We ran DFT-r2SCAN on monoclinic TiMn₃P₂ [C2/m] and found that its energy of formation is -0.64 eV per atom.
We ran r2SCAN+rVV10 on triclinic C₆H₁₁O₅N [P1] and found that its energy of formation is -0.55 eV per atom.
When Hg5S4O14 [P-1] is calculated with rev-vdW-DF2, the energy of formation is -0.67 eV per atom.
When rhombohedral Mg₄Pd₃Cd [R3̄m] is calculated with LAK (remark: doubtful: it includes the strain energy of another functional's geometry), the energy of formation is -0.48 eV per atom.
We ran BLYP on rock-salt SrO [Fm-3m] and found that its energy of formation is -2.89 eV per atom. When it is measured, the formation enthalpy is -591.3 kJ/mol, or -3.064 eV/atom (298 K).
When monoclinic Sc₂SeS₂ [C2/m] is calculated with DFT-r2SCAN, the energy of formation is -2.12 eV per atom.
We ran r2SCAN+rVV10 on Rb3SiS3 [C2/m] and found that its energy of formation is -1.34 eV per atom.
When MgIr2Si [Fm-3m] is calculated with DFT-r2SCAN, the energy of formation is -0.59 eV per atom.